Computed values

Task: estimate the r2SCAN+rVV10 with HSE06 band edges result for Cmcm ScSi(010) on R-3c Cr2O3(10-11) (remark: this method failed a lab check: a barrier's change between two metals on one substrate).
Answer: electron barrier height 1.92 eV and hole barrier height 2.62 eV

Task: estimate the r²SCAN result for ZnGaGeN3 (C222).
Answer: V/N 11.3 Å³ per atom

Q: What does r²SCAN give for Pd3Cu2 (R-3m) (P = 8 GPa)?
A: The unit-cell edge length a is 2.676 angstrom, the unit-cell parameter c is 31.78 angstrom, the mass per unit volume is 11.28 g/cc, the nearest-neighbor distance averaged over all atoms is 2.580 angstrom and the ⟨d_NN⟩ (Pd site, 12-fold coordination) is 2.663 angstrom.

Task: estimate the r²SCAN result for Ti3Mo3Ge2Si (P-62m) (under uniaxial strain of +2% in the [0001] direction, other dimensions fixed).
Answer: lowest zone-centre optic mode frequency (negative when imaginary) 117.9 1/cm

Task: estimate the r2SCAN+rVV10 result for Rb3PaU2Se6 (C2/m).
Answer: net spin moment 0.00 μB per atom

Task: estimate the r2SCAN with spin–orbit coupling result for holes in AgInW2O8 (P2/c) (remark: The holes are so heavy that they may hop rather than move in bands, which the calculation assumes).
Answer: thermoelectric power (TEP) at 600 K with doping of 1e+18 per cubic centimetre 836 uV/K, thermoelectric power (TEP) at 600 K with doping of 1e+19 per cubic centimetre 637 uV/K, thermoelectric power (TEP) at 600 K with doping of 1e+20 per cubic centimetre 439 uV/K and thermoelectric power (TEP) at 600 K with doping of 1e+21 per cubic centimetre 242 uV/K

Q: What does r²SCAN give for LaRh(BO3)2 (R-3)?
A: The incompressibility is 164 GPa.

Q: What does r2SCAN+U+rVV10 give for ordered Cs0.5Rb0.5FeCl4 (C2/m)?
A: The asymptotic Curie temperature is -2.1 K.

Q: What does r2SCAN+U give for La3VO5(OH)3 (P21/m)?
A: The N_v at 300 K is 1.8e+21 cm⁻³, the separation of the two highest valence bands in the VBM spin channel is 0.00 eV and the absolute VBM↑–VBM↓ separation is 1.85 eV.

Q: What does HSE06 give for ordered Hf0.5Zr1.5SiC3 (P3m1)?
A: The theoretical smallest direct gap is 1.491 eV.

Task: estimate the r²SCAN result for BaSr2MgTe4 (P2/m).
Answer: E_f -1.70 eV atom⁻¹

Task: estimate the PBEsol result for Sb2B3P4As (R3m) (keeping the Al2B3P4As lattice).
Answer: lowest zone-centre optic mode frequency (negative when imaginary) -71.61 1/cm